First-principles data

crystal; symmetry; system; functional; remark; result
ScMgAg4; No. 65; -; r2SCAN meta-GGA; -; "second-order elastic constant C11 166 GPa; second-order elastic constant C12 71.1 GPa; second-order elastic constant C13 24.3 GPa; second-order elastic constant C22 131 GPa; second-order elastic constant C23 74.3 GPa; second-order elastic constant C33 164 GPa"
SrAl2Si2; No. 164; -; r2SCAN meta-GGA; -; "average on-site force constant of Sr 72 N/m; average on-site force constant of Al 114 N/m; average on-site force constant of Si 138 N/m"
K2C5O9N8; No. 2; -; r2SCAN meta-GGA; -; E_f -0.2 eV/atom
ZrPdGa5; No. 123; -; r2SCAN meta-GGA; -; "volume-normalized absorption cross section of a small nanosphere in water (400–700 nm) 13 μm²/μm³; volume-normalized absorption cross section of a small nanosphere in water (700–1350 nm) 4.3 μm²/μm³"
ZnGaF5; No. 71; under uniaxial strain of -1.5% in the [100] direction; HSE06+BSE; -; "exciton binding energy (lowest direct state) 1.335 eV; index of refraction at 589 nm (excitons included) 1.528"
CaAlSiH; No. 156; -; r2SCAN meta-GGA; signs depend on the cell's orientation; "SHG coefficient d33 281 pm/V; SHG coefficient d31 48.5 pm/V; SHG coefficient d22 16.4 pm/V"
SrPd4Si2; P42/mnm; -; r2SCAN meta-GGA; -; ρλ along the worst axis 15.4 ×10⁻¹⁶ Ω m²
Na3LiNp2Se6; C2/m; -; r²SCAN+rVV10; -; "cohesive energy (E_coh) 4.14 eV/atom; ρ 5.68 g/cm3; formation energy with SOC -1.547 eV/atom"
ZnBe3Te4; No. 121; temperature: 300; Boltzmann equation in r²SCAN+rVV10; -; "mean κ_lat at T = 300 K obtained by solving the phonon Boltzmann equation with r2SCAN force constants 22.92 W/m-K; lowest principal lattice thermal conductivity at 300 K from the phonon Boltzmann equation with r2SCAN force constants 21.24 W/m-K; max/min LTC anisotropy at 300 K (DFT-r2SCAN + BTE) 1.12; mean relative phonon linewidth at 300 K (dispersion-corrected r2SCAN) 0.4 %"
Li5PuO5; C2/m; -; r²SCAN shifted to the HSE06 gap; -; "lowest photon energy with direct absorption coefficient α_dir ≥ 1 μm⁻¹ 3.14 eV; computed blueshift of the absorption onset from the bandgap 0.06 eV; lowest photon energy with direct absorption coefficient α_dir ≥ 10 μm⁻¹ 5.01 eV; α_dir(589 nm) 0.00 per μm; maximum theoretical PV efficiency for a 0.5-micrometer-thick absorber (direct absorption only) 1.7 %"
skutterudite iridium triarsenide; -; -; r2SCAN meta-GGA; -; "Vzz at the As nucleus -14.2 ×10²¹ V/m²; arsenic electric field gradient (EFG) asymmetry parameter 0.67; magnitude of e²qQ/h at the As site 107 MHz; highest As NQR frequency 57.4 MHz"
NdScSi; No. 139; -; r2SCAN meta-GGA; -; "Vzz at the Sc nucleus 1.84 ×10²¹ V/m²; scandium electric field gradient (EFG) asymmetry parameter 0.70; magnitude of e²qQ/h at the Sc site 9.80 MHz; highest Sc NQR frequency 1.99 MHz; Vzz at the Si nucleus -0.31 ×10²¹ V/m²; silicon electric field gradient (EFG) asymmetry parameter 0.00"
C2H8MnN10; No. 4; -; r²SCAN+rVV10; -; net magnetization 0.0 μB/atom
LaNaS2; R3m; -; DFT-LDA; doubtful: it includes the strain energy of another functional's geometry; E_f -1.9 eV/atom
In2Se (indium(I) selenide); No. 63; -; r²SCAN+rVV10; -; average imaginary part of the interband relative permittivity (800–2500 nm) 22
Cs3Mo2O6F3; No. 194; -; r2SCAN meta-GGA; -; "frequency of the highest phonon mode 952 1/cm; centroid of the phonon DOS 298 1/cm; Debye characteristic temperature from the first moment of the phonon spectrum 572 K; maximum phonon gap width Δω_max 388 1/cm; zero-point energy (ZPE) 55.5 meV per atom; mass-specific isochoric heat capacity at 298 K 0.380 kJ/(kg K)"
Ba8Bi4O3; No. 139; -; r²SCAN+rVV10; -; "2p-projected electron count per O site in the occupied bands 5.3; O 2p-band center vs. EF (occupied states) -1.99 eV"
C4H10Cl4S2Te; P21; -; r²SCAN+rVV10 shifted to the HSE06 gap; -; "real part of the refractive index at 589 nm with the electric field 55° off the a axis 2.13; index of refraction along b at a wavelength of 589 nm 2.17; refractive index n for 589 nm light polarised at 29° to the c axis 2.31"
ordered Mg0.5Hg0.5Te; No. 160; (01-18) face, top layer HgTe (out of MgHgTe2), then MgHgTe2, from the bulk band edges; HSE06 hybrid DFT; -; surface ionization potential 5.8 eV
NiSc2TiO6; No. 146; -; r²SCAN+U; -; "in-plane (ab) hole effective mass 13 m_e; mh* along c 12 m_e"
TmRh2Ge2; No. 139; -; r2SCAN meta-GGA; -; atomic volume 17 Å^3/atom
antifluorite sodium sulfide; No. 225; sodium-site vacancy; r²SCAN with HSE06 band edges; further charges may be stable; "number of unpaired spins in charge state 0 1; number of unpaired spins in charge state -1 0.00"
Hf4Fe2Ga5; P2/m; -; r2SCAN meta-GGA; -; "ρλ along the worst axis 29.4 ×10⁻¹⁶ Ω m²; spin polarisation of the current 29 %"
InGa2Te3; No. 8; nanosheet, 1L nanosheet; rVV10; -; surface electron affinity (EA) 4.0 eV